Calculated properties

formula; space group; functional; result
Ta2PtPd; Cmmm; HSEsol; "volume of the unit cell 125.3 Å³; number of atoms in the cell 8"
Al4Ga3As7; R3m; PET-MAD-S 1.6 (machine-learned potential); "cell volume V (hexagonal axes) 960.7 Å³; number of formula units Z 3"
LiYF4; I41/a, #88; r²SCAN; cell volume V (24 atoms) 285.4 Å³
BiCuCoSn; P3m1, #156; r²SCAN; "unit cell volume 74.82 Å³; number of atoms in the cell 4"
CdPt7; Fm-3m, #225; GFN1-xTB (tight binding); "cell volume V 539.7 Å³; number of atoms in the cell 32"
Hf3TiC4; I4/mmm; PBEsol; "cell volume V 187.1 Å³; number of formula units Z 2; volume per atom 11.70 Å³"
AuCd2InS4; I-42m, #121; r²SCAN; "cell volume 396.2 Å³; number of formula units Z 2"
Mg2SeIBr; C2/m; LDA; "unit cell volume 498.2 Å³; number of formula units Z 4"
V3AgCu; I4mm; r²SCAN+SOC; unit cell volume (10 atoms) 136.5 Å³
V12PtGe3; Pmmm; r²SCAN; unit cell volume (Z = 1) 213.9 Å³
Y3AgAu2Cu3In3; Imm2, #44; PET-MAD-S 1.6 (machine-learned potential); unit cell volume (Z = 2) 473.5 Å³
NiBe; P213, #198; r²SCAN; conventional cell volume (Z = 4) 72.00 Å³